DFT results

Formula; Space group; Theory; Remark; Result
DyCuPb; P63mc; r2SCAN+SOC; The undoped crystal's own electrons and holes change the coefficient by 10 μV/K or more up to 10²⁰ per cm³ at 300 K, up to 10²⁰ at 600 K and up to 10²¹ at 900 K, and the second set's often at heavier doping and lower temperature too. Those values, of which some even have their sign reversed, hang on the overlap, and on giving electrons and holes the same relaxation time. r2SCAN can close a real gap. In the DFT code and without spin-orbit coupling, HSE06 gives these bands no gap; "σa/τ (undoped, 300 K) 93 ×10¹⁸ per Ω m s; σa/τ (undoped, 600 K) 92 ×10¹⁸ per Ω m s; σa/τ (undoped, 900 K) 92 ×10¹⁸ per Ω m s; relaxation-time-normalized electrical conductivity of the undoped crystal parallel to the c axis at 300 K 32 ×10¹⁸ per Ω m s; relaxation-time-normalized electrical conductivity of the undoped crystal parallel to the c axis at 600 K 33 ×10¹⁸ per Ω m s; relaxation-time-normalized electrical conductivity of the undoped crystal parallel to the c axis at 900 K 36 ×10¹⁸ per Ω m s"
HgC12N6H8Br2; P-1; r2SCAN+SOC; The undoped crystal's own electrons and holes change the coefficient by 10 μV/K or more up to 10¹⁸ per cm³ at 900 K, and the second set's often at heavier doping and lower temperature too. Those values hang on the gap, and on giving electrons and holes the same relaxation time. r2SCAN usually makes a gap too narrow. HSE06 gives these bands a gap of 2.51 eV; electrical conductivity per relaxation time σ/τ of the undoped material at 900 K 0.0024 ×10¹⁸ per Ω m s